Formula, Space group, Method, Mass per unit volume [g/cm3], Average nearest-neighbor distance [Å], a [Å], Unit-cell parameter b [Å], Lattice constant c [Å], β (conventional cell) [degrees]
Ba2Zn2Se3S, "C2/m, No. 12", HSE06, 4.034, 2.632, 14.39, 10.66, 9.993, 133.6